Simulation summary

PBE+U predicts that triclinic NaV$_8$O$_{13}$ (P1, #1) has a volume of the conventional unit cell of 254.5 Å³ and a number of formula units Z of 1.
r2SCAN meta-GGA predicts that InHfS2 (R-3m) has a unit cell volume (hexagonal axes, Z = 3) of 288.4 Å³.
r2SCAN+rVV10 predicts that cubic Mg$_3$SbN (Pm$\bar{3}$m, #221) has a unit cell volume of 81.15 Å³, a number of atoms in the cell of 5 and a volume per atom of 16.23 Å³.
DFT-LDA predicts that monoclinic NiInSn (Cm, #8) has a volume of the conventional unit cell of 336.8 Å³, a number of atoms in the cell of 18 and a volume per atom of 18.71 Å³.
DFT-LDA gives D022 ZrAl3 (I4/mmm) a unit cell volume (8 atoms) of 134.1 Å³.
HSE06 hybrid DFT predicts that Cu3Ag3O2 (P1) has a unit cell volume of 106.5 Å³ and a number of atoms in the cell of 8.
r2SCAN+rVV10 gives trigonal Bi$_5$SbSe$_3$Te$_3$ (P3m1, #156) a conventional cell volume of 384.0 Å³, a number of atoms in the cell of 12 and a volume per atom of 32.00 Å³.
MACE-MPA-0 (machine-learned potential) predicts that rhombohedral Hf$_2$Mo$_3$Cr (R$\bar{3}$m, #166) has a cell volume V (hexagonal axes) of 310.2 Å³ and a number of atoms in the cell of 18.
DFT (PBEsol) predicts that monoclinic OsSbS (P2$_1$/c, #14) has a cell volume (12 atoms) of 220.3 Å³ and a volume per atom of 18.36 Å³.
r2SCAN meta-GGA predicts that hexagonal SrNi (P6$_3$/mmc, #194) has a volume of the unit cell (4 atoms) of 99.65 Å³ and a volume per atom of 24.91 Å³.
DFT (PBE) gives rhombohedral Co$_3$PdSi$_4$ (R3, #146) a cell volume (hexagonal axes, Z = 3) of 281.1 Å³.
WC predicts that rock-salt KBr (Fm-3m) has a conventional cell volume (8 atoms) of 284.8 Å³.